Crystal & Symmetry & Method & Result \\
\hline
monoclinic PbMg$_{5}$S$_{2}$Se$_{4}$ & Cm, #8 & DFT-PBEsol & unit cell volume (Z = 2) 638.0 Å³; volume per atom 26.58 Å³ \\
trigonal CuGaS$_{2}$ & P3m1, #156 & DFT-PBE & unit cell volume (4 atoms) 77.65 Å³ \\
orthorhombic Ca$_{3}$MgF$_{8}$ & Immm, #71 & DFT-PBEsol & unit cell volume (24 atoms) 346.4 Å³ \\
orthorhombic NaCuMnTe$_{2}$ & Fdd2, #43 & DFT-r2SCAN & unit cell volume 1080 Å³; number of formula units Z 8; volume per atom 27.00 Å³ \\